Calculated properties

According to r²SCAN, orthorhombic W2Ta in Fmmm, orthorhombic has a formation energy from the elements of -0.1 eV per atom. At the RPA@r²SCAN level, orthorhombic BeB2C2 in Pnnm, orthorhombic shows a formation energy from the elements of 0.0 eV per atom. According to r²SCAN+rVV10, monoclinic GeSbP in Pm, monoclinic has a formation energy from the elements of 0.1 eV per atom. According to r²SCAN, monoclinic InMg2AgS4 in Cm, monoclinic has a formation energy from the elements of -1.1 eV per atom. At the r²SCAN+U level, cubic Nb3CrBa4O12 in Im-3m, cubic shows a formation energy from the elements of -3.1 eV per atom. At the HSE level, orthorhombic GaMgLaCaO5 in P212121, orthorhombic shows a formation energy from the elements of -2.8 eV per atom. At the r²SCAN level, YRh3H6 in R32 shows a formation energy from the elements of -0.3 eV per atom. According to SevenNet-l3i5 (machine-learned potential), orthorhombic InCuNi in Amm2, orthorhombic has a formation energy from the elements of 0.0 eV per atom. According to r²SCAN+U, orthorhombic MoGd3O7 in Pnma, orthorhombic has a formation energy from the elements of -3.3 eV per atom. According to r²SCAN, rhombohedral Am6ScO12 in R-3, rhombohedral has a formation energy from the elements of -3.3 eV per atom. At the GGA-PBEsol level, tetragonal In3Os in P42/mnm, tetragonal shows a formation energy from the elements of 0.0 eV per atom. At the DFT-LDA level, cubic Co2LiSi in Fm-3m, cubic shows a formation energy from the elements of -0.5 eV per atom. At the PET-OMat-S (machine-learned potential) level, AuCu4In in Cmmm shows a formation energy from the elements of 0.0 eV per atom. At the r²SCAN level, Rh2CuAl4 in P4/mmm shows a formation energy from the elements of -0.7 eV per atom. According to DFT-LDA, tetragonal In4CuNi in P4/mmm, tetragonal (remark: doubtful: it includes the strain energy of another functional's geometry) has a formation energy from the elements of -0.1 eV per atom. At the PBEsol+D4 level, monoclinic CeAs5 in P21/m, monoclinic (remark: doubtful: it includes the strain energy of another functional's geometry) shows a formation energy from the elements of -0.4 eV per atom. According to r²SCAN+rVV10, NaMg2AlTe4 in Pmn21 has a formation energy from the elements of -0.9 eV per atom. According to r²SCAN, trigonal Ga2SrGe2 in P-3m1, trigonal has a formation energy from the elements of -0.4 eV per atom. According to r²SCAN, monoclinic Sn4Lu2O7 in P21, monoclinic has a formation energy from the elements of -2.3 eV per atom. At the r²SCAN level, tetragonal Ga3CuSm in I4mm, tetragonal shows a formation energy from the elements of -0.6 eV per atom. According to r²SCAN, monoclinic SnPbCa2Si2O10 in P21/m, monoclinic has a formation energy from the elements of -2.5 eV per atom. At the r²SCAN level, YMnSi in Pnma shows a formation energy from the elements of -0.7 eV per atom. According to r²SCAN, tetragonal ordered MgS0.4Te0.6 in I-4m2, tetragonal has a formation energy from the elements of -1.3 eV per atom. According to N12, rhombohedral AgLaSSe in R-3m, rhombohedral has a formation energy from the elements of -1.3 eV per atom.